Calculated properties

r²SCAN+rVV10 run on glassy 57.8SiO₂–10.8B₂O₃–21.7ZnO–9.6K₂O (mol%) (remark: a learned potential made the glass; the cells have voids) finished: v_L = 4.33 km/s, shear wave speed = 2.50 km/s
BEEF-vdW run on AuIn2 [Fm-3m] finished: v_L = 2.60 km/s, shear-wave speed = 1.27 km/s, T_D = 142 K; vs experiment: Debye temperature 187 K (CaF2 type, calorimetric, extrapolated to 0 K)